DFT results

According to r2SCAN meta-GGA, Hf6Os4Au3 [I4/mmm] has a unit cell volume (Z = 2) of 461.2 Å³.
According to SevenNet-l3i5 (machine-learned potential), gallium aluminum arsenide (Ga<sub>5</sub>AlAs<sub>6</sub>) [P3m1] has a unit cell volume of 285.2 Å³, a number of atoms in the cell of 12 and a volume per atom of 23.77 Å³.
At the r2SCAN meta-GGA level, rubidium uranium oxide (Rb<sub>3</sub>U<sub>4</sub>O<sub>12</sub>) [Im-3m] shows a unit cell volume (38 atoms) of 630.0 Å³ and a volume per atom of 16.58 Å³.
At the r2SCAN meta-GGA level, cesium gold oxide (Cs<sub>3</sub>AuO) [P6<sub>3</sub>/mmc] shows a unit cell volume of 377.8 Å³ and a number of formula units Z of 2.
According to DFT-LDA, AsGa<sub>2</sub>N [P3m1] has a unit cell volume of 65.79 Å³, a number of formula units Z of 1 and a volume per atom of 16.45 Å³.
According to r²SCANh, Ba<sub>2</sub>F<sub>9</sub>NTi<sub>2</sub> [P2/c] has a unit cell volume (28 atoms) of 396.5 Å³.
At the PET-OMat-S (machine-learned potential) level, iridium nickel germanide (IrNiGe<sub>2</sub>) [Pmc2<sub>1</sub>] shows a unit cell volume (Z = 2) of 118.7 Å³ and a volume per atom of 14.83 Å³.
According to HSE06 hybrid DFT, intermetallic MnFe<sub>2</sub>PdCo<sub>2</sub> [P4mm] has a unit cell volume of 78.56 Å³ and a number of atoms in the cell of 6.
According to r2SCAN meta-GGA, Au3AlBi2 [#6] has a unit cell volume (6 atoms) of 132.4 Å³ and a volume per atom of 22.07 Å³.
According to PET-OMat-S (machine-learned potential), ordered In<sub>0.8</sub>Al<sub>0.2</sub>P [R3m] has a unit cell volume (hexagonal axes) of 757.2 Å³, a number of atoms in the cell of 30 and a volume per atom of 25.24 Å³.
At the DFT (PBEsol) level, chromium chloride (CrCl<sub>3</sub>) [R-3c] shows a unit cell volume (hexagonal axes) of 468.5 Å³ and a number of atoms in the cell of 24.
At the r2SCAN meta-GGA level, Be8BC3 [Pm-3m] shows a unit cell volume of 84.24 Å³ and a number of formula units Z of 1.
According to r²SCAN+rVV10, As<sub>2</sub>S<sub>5</sub>Si [C2] has a unit cell volume of 457.8 Å³ and a number of atoms in the cell of 16.
At the r2SCAN meta-GGA level, intermetallic Cu<sub>6</sub>AgZn<sub>6</sub> [I4/mmm] shows a unit cell volume (26 atoms) of 333.6 Å³.
At the SevenNet-0 (machine-learned potential) level, Sc4S3O5 [Cm] shows a unit cell volume (Z = 2) of 399.0 Å³.
According to r²SCAN+rVV10, Rb3CeAc2Se6 [C2/m] has a unit cell volume (24 atoms) of 837.4 Å³ and a volume per atom of 34.89 Å³.